formula & symmetry & system & functional & result \\
\hline
orthorhombic intermetallic Cs$_2$HgPb & Cmcm, #63 & - & r2SCAN meta-GGA & m$_e$* along a 0.46 m0; m$_e$* along b 0.72 m0; effective electron mass in the c direction 1.2 m0 \\
orthorhombic AlZnGe$_2$As$_4$ & Fmm2, #42 & - & r2SCAN meta-GGA & compression modulus 62 GPa \\
tetragonal intermetallic TaZn$_2$Ga$_4$ & I4/mmm, #139 & - & r2SCAN meta-GGA & 5d orbital population per Ta atom (occupied states) 4.6; centre of gravity of the occupied Ta 5d states with respect to the Fermi energy -3.14 eV; 3d orbital population per Zn atom (occupied states) 9.9; centre of gravity of the occupied Zn 3d states with respect to the Fermi energy -8.19 eV; 4s orbital population per Ga atom (occupied states) 1.1; centre of gravity of the occupied Ga 4s states with respect to the Fermi energy -7.27 eV \\
rhombohedral GaZnAsS & R3m, #160 & - & r2SCANh, of the electrons alone, at long wavelengths & n$_{max}$ − n$_{min}$ 0.112; RI 2.738 \\
monoclinic BiTiSe$_2$ (bismuth titanium selenide) & P2/c, #13 & - & r2SCAN meta-GGA & average volume of bismuth atoms by Bader partitioning 33.4 Å3; average volume of titanium atoms by Bader partitioning 9.9 Å3; average volume of selenium atoms by Bader partitioning 28.0 Å3 \\
orthorhombic CsTlAgCl$_4$ (cesium thallium silver chloride) & Cmcm, #63 & - & r2SCAN+rVV10 & real part of the dielectric function at 633 nm 1.4; ε$_2$ at 633 nm 2.1 \\
monoclinic ordered Ba$_3$As$_{1.5}$P$_{0.5}$ & P2$_1$/c, #14 & - & r2SCAN+rVV10 & distance between the nearest barium and phosphorus atoms 3.10 Å; distance between the nearest barium and arsenic atoms 3.17 Å \\
monoclinic HgCu$_2$SiSeTe$_3$ & Cm, #8 & - & HSE06 hybrid DFT & E$_{form}$ -0.3 eV atom⁻¹ \\
tetragonal CsCd$_4$As$_3$ (cesium cadmium arsenide) & P4/mmm, #123 & T = 300 K & r2SCAN+rVV10 & median group velocity of heat-carrying phonons along the direction of lowest thermal conductivity 1.0 km/s; median lifetime of the phonons responsible for heat conduction along the hardest heat-flow direction 18 ps \\
orthorhombic ordered PbZr$_{0.4}$Ti$_{0.6}$O$_3$ & Pmm2, #25 & H$_{i}$ & r2SCAN, against HSE06's band edges & donor ionization energy 0.68 eV; deepest defect transition level, from the nearer of the VBM and CBM 0.68 eV; acceptor level position above E$_v$ 2.68 eV; formation energy of H_i⁺ at the VBM -1.33 eV \\
tetragonal InTiAl$_2$Sb$_4$ (indium titanium aluminum antimonide) & I$\bar{4}$, #82 & - & HISS & largest atomic spin magnetic moment 1.028 μB \\
triclinic C$_{22}$H$_{30}$MgN$_4$O$_{12}$ & P$\bar{1}$, #2 & - & r2SCAN+rVV10 & 2p orbital population per N atom (occupied states) 3.8; occupied N 2p band center relative to the valence band maximum -5.76 eV; 1s orbital population per H atom (occupied states) 0.6; occupied H 1s band center relative to the valence band maximum -5.81 eV; 2p orbital population per C atom (occupied states) 2.6; occupied C 2p band center relative to the valence band maximum -4.98 eV \\